{"formula": "Bi1 Ge1 In1 O5", "sg": "C2/c", "xc": "r2SCAN shifted to the HSE06 gap", "optical absorption edge at 1 μm⁻¹ (direct transitions only) [eV]": 4.19, "computed absorption onset relative to the band gap [eV]": 0.17, "optical absorption edge at 10 μm⁻¹ (direct transitions only) [eV]": 4.50, "linear absorption coefficient (direct transitions, 589 nm) [per μm]": 0.00, "limiting efficiency of a 0.5-micrometre-thick solar cell based on the direct absorption spectrum [%]": 0.0}
{"formula": "C2H8N8O6Sr", "sg": "C2/c", "xc": "r2SCAN+rVV10 shifted to the HSE06 gap", "optical absorption edge at 1 μm⁻¹ (direct transitions only) [eV]": 4.68, "computed absorption onset relative to the band gap [eV]": 0.08, "optical absorption edge at 10 μm⁻¹ (direct transitions only) [eV]": 4.68, "linear absorption coefficient (direct transitions, 589 nm) [per μm]": 0.00, "limiting efficiency of a 0.5-micrometre-thick solar cell based on the direct absorption spectrum [%]": 0.0}